First-principles data

PtMnSe$_4$ (P2/m, #10) by rVV10 (remark: not the ground state) -> magnetic moment 2.85 μB/formula unit
Fe3(PO4)2·4H2O (P21/c) by r2SCAN+U -> total moment μ$_{tot}$ 0.00 μB per formula unit
ScCoPO (P4/nmm, #129) by DFT (r2SCAN) (remark: the magnetic order is undecided) -> net magnetic moment 0.43 μB/formula unit
MgHgIn (P4mm, #99) by DFT (PBEsol) -> magnetic moment 0.00 μB per formula unit
LiSn$_3$Te$_4$ (Cmmm, #65) by r2SCAN+rVV10 -> total magnetic moment 0.00 μB per formula unit
Sr3Ga2O6 (R3) by DFT (r2SCAN) -> net magnetic moment 0.00 μB per formula unit
CaFe$_2$Si$_4$O$_{12}$ (C2, #5) by DFT (LDA) (remark: not the ground state) -> total spin moment 9.99 μB/formula unit
HfFe$_4$Sn (F$\bar{4}$3m, #216) by DFT (r2SCAN) -> net moment 9.5 μB/formula unit
FePdNi$_6$ (P4/mmm, #123) by hybrid DFT (HSE06) -> magnetic moment per formula unit 8.57 μB
Fe$_9$O$_{10}$ (P$\bar{1}$, #2) by r2SCAN+U -> total spin moment per formula unit 2.00 μB
BeB$_2$O$_4$ (R$\bar{3}$, #148) by hybrid DFT (HSE06) -> net magnetic moment 0.00 μB/formula unit
Ni(PF$_6$)$_2$ (P$\bar{1}$, #2) by r2SCAN+U+rVV10 -> total spin moment 2.00 μB per formula unit
ZrTi$_2$N$_4$ (Pnma, #62) by hybrid DFT (HSE06) -> total magnetic moment 0.00 μB/formula unit
Ba$_5$Pt$_2$AlO$_{11}$ (Pnma, #62) by DFT (r2SCAN) -> total magnetic moment per formula unit 1.00 μB
Fe$_4$Al$_3$Si (P4/mmm, #123) by HISS (remark: other calculations of this phase find no net moment) -> magnetic moment 1.71 μB per formula unit
TiAuP (P2$_1$/m, #11) by r2SCAN+rVV10 -> total magnetic moment 0.00 μB per formula unit
NaNbO3 (R3c) by DFT (PBEsol) -> magnetic moment per formula unit 0.00 μB
low-cristobalite GaPO$_4$ by SCAN -> total magnetic moment 0.00 μB per formula unit
BaPb$_3$O$_4$ (P$\bar{6}$2c, #190) by vdW-DF-cx -> total spin moment 0.00 μB/formula unit
Ga$_3$Ge (Fm$\bar{3}$m, #225) by DFT (r2SCAN) -> net moment per formula unit 0.00 μB
MoRuSi (Pnma, #62) by DFT (r2SCAN) -> net moment per formula unit 0.00 μB
Ag$_2$WSe$_4$ (I$\bar{4}$2m, #121) by DFT (r2SCAN) -> magnetic moment 0.00 μB/formula unit
YNi5 (P6/mmm) by DFT (r2SCAN) -> magnetic moment 1.78 μB/formula unit
Cr$_3$Cu$_7$ (C2/m, #12) by DFT (PBEsol) (remark: not the ground state) -> total moment μ$_{tot}$ 3.72 μB per formula unit